Calculated properties

| Crystal | Symmetry | Case | Functional | Remark | Result |
|---|---|---|---|---|---|
| Ba2Cu3O4F2 | I4/mmm | - | r²SCAN | - | K/G 2.49; longitudinal speed of sound 4.27 km/s; transverse speed of sound 2.18 km/s; average sound velocity 2.45 km/s; ΘD 298 K; κL,min 0.80 W/m-K |
| Cu2CdGeTe2S2 | C2 | - | HSE | - | computed direct gap Eg^dir 1.13 eV; density 5.42 g/cc; signed distance to the hull of all other phases (positive above) 30 meV/atom |
| KSbB2O6 | Cc | - | r²SCAN | without LO-TO splitting | highest optical phonon frequency at Γ 1413 cm^-1 |
| tetragonal NbCuGa2 | P4/mmm, No. 123 | - | r²SCAN | - | average QTAIM charge of Nb 0.82 e; average QTAIM charge of Cu -0.37 e; average QTAIM charge of Ga -0.23 e |
| rhombohedral calcium titanium oxide (CaTiO3) | R-3, No. 148 | - | r²SCAN | - | C11 281 GPa; C12 135 GPa; C13 83.8 GPa; C33 215 GPa; C44 61.6 GPa; C14 7.3 GPa |
| monoclinic Sr3Cr2HfO9 | C2, No. 5 | - | r²SCAN+U | - | mean Bader basin volume V_Bader of Sr 15.6 Å³; mean Bader basin volume V_Bader of Cr 6.7 Å³; mean Bader basin volume V_Bader of Hf 9.4 Å³; mean Bader basin volume V_Bader of O 12.3 Å³ |
| monoclinic CuNi2Se3 | P2_1/m, No. 11 | - | r²SCAN+rVV10 | - | average QTAIM charge of Cu 0.41 e; average QTAIM charge of Ni 0.36 e; average QTAIM charge of Se -0.38 e |
| triclinic CuV2F12 | P-1, No. 2 | - | r²SCAN+rVV10 | - | energy above hull (E_hull) 0.0 meV/atom; E_coh per atom 4.39 eV per atom; density 3.64 g/cc |
| rhombohedral ordered Rb0.8Na0.2H | R-3m, No. 166 | - | SevenNet-0 (machine-learned potential) | - | E_form -0.2 eV per atom |
| monoclinic RbOsO4F | C2/m, No. 12 | - | r²SCAN | - | computed direct gap Eg^dir 3.05 eV; computed Eg (with SOC) 2.93 eV |
| monoclinic Fe2VS4 | Cm, No. 8 | - | r²SCAN | - | largest local spin moment inside an integration sphere 3.51 Bohr magnetons |
| alpha-lithium nitridoborate | - | p-type conduction | r²SCAN + SOC | - | Seebeck coefficient S at T = 900 K and doping concentration 1e+18 cm⁻³ 786 uV/K; Seebeck coefficient S at T = 900 K and doping concentration 1e+19 cm⁻³ 588 uV/K; Seebeck coefficient S at T = 900 K and doping concentration 1e+20 cm⁻³ 390 uV/K; Seebeck coefficient S at T = 900 K and doping concentration 1e+21 cm⁻³ 194 uV/K |